Q: What does r²SCAN give for Mg4Ir7P6 (Im-3m)?
A: The shear modulus is 88.7 GPa, the Young's modulus is 231 GPa, the Poisson ratio is 0.30, the density is 11 g/cm³, the hydrostatic bulk modulus is 196 GPa and the universal anisotropy index is 0.00.

Q: What does r²SCAN+rVV10 give for anti-Th3P4-type La4Sb3?
A: The shear modulus is 30.0 GPa, the Young's modulus is 77.2 GPa, the Poisson ratio is 0.29, the density is 6.75 g/cm³, the hydrostatic bulk modulus is 60.0 GPa and the universal anisotropy index is 0.31.

As measured, Li2SO4·H2O (P21) has a density of 2.06 g/cm³ (monoclinic, single crystal, 298 K) and a bulk modulus of 25.4 GPa (single crystal, 298 K, Reuss value from measured single-crystal elastic constants).
Task: estimate the r²SCAN result for Li2SO4·H2O (P21).
Answer: shear modulus 20.1 GPa, Young's modulus 49.4 GPa, Poisson ratio 0.23, density 2.08 g/cm³, hydrostatic bulk modulus 30.6 GPa and universal anisotropy index 0.34

Q: What does r²SCAN give for Mg4Rh3Pt (No. 139)?
A: The shear modulus is 67.3 GPa, the Young's modulus is 172 GPa, the Poisson ratio is 0.28, the density is 8.39 g/cm³, the hydrostatic bulk modulus is 131 GPa and the universal anisotropy index is 0.32.